DFT results

Compound  Space group  Theory  Result
CaBe2Ge2-type PrNi$_2$As$_2$  -  DFT-r2SCAN  ρλ along the worst axis 32.7 ×10⁻¹⁶ Ω m²
La2Ru12P7  P-6  DFT-r2SCAN  ρλ along the worst axis 61.2 ×10⁻¹⁶ Ω m²
TaPd$_5$  No. 65  DFT-r2SCAN  ρλ along the worst axis 26.3 ×10⁻¹⁶ Ω m²
Ru3Ir  Pmm2  DFT-r2SCAN  ρλ along the worst axis 5.93 ×10⁻¹⁶ Ω m²
BaSr8Ca3  P-31m  DFT-r2SCAN  ρλ along the worst axis 56.0 ×10⁻¹⁶ Ω m²; degree of spin polarization of the current 35 %
Ti$_2$Fe$_4$GaAl  No. 123  DFT-r2SCAN  ρλ along the worst axis 37.1 ×10⁻¹⁶ Ω m²; degree of spin polarization of the current 21 %
La$_2$Rh$_4$InSn$_3$  No. 115  DFT-r2SCAN  ρλ along the worst axis 37.0 ×10⁻¹⁶ Ω m²
La$_8$Mg$_2$Al  No. 12  DFT-r2SCAN  ρλ along the worst axis 32.0 ×10⁻¹⁶ Ω m²
YTiGe  P4/nmm  DFT-r2SCAN  ρλ along the worst axis 64.2 ×10⁻¹⁶ Ω m²; degree of spin polarization of the current -15 %
YMg$_8$Ag$_4$  No. 139  DFT-r2SCAN  ρλ along the worst axis 16.2 ×10⁻¹⁶ Ω m²
Ca$_2$Mg$_3$Ga$_2$  No. 12  DFT-r2SCAN  ρλ along the worst axis 22.5 ×10⁻¹⁶ Ω m²
Pu$_3$Ga$_4$Al$_7$  No. 12  DFT-r2SCAN  ρλ along the worst axis 55.5 ×10⁻¹⁶ Ω m²
Ca$_2$Au$_4$In$_3$  No. 64  DFT-r2SCAN  ρλ along the worst axis 19.5 ×10⁻¹⁶ Ω m²
Ba$_4$AgAl  No. 123  r²SCAN+rVV10  ρλ along the worst axis 432 ×10⁻¹⁶ Ω m²
TiNb$_2$Si$_2$  No. 127  DFT-r2SCAN  ρλ along the worst axis 40.3 ×10⁻¹⁶ Ω m²
ScMgIn$_2$  No. 63  DFT-r2SCAN  ρλ along the worst axis 21.7 ×10⁻¹⁶ Ω m²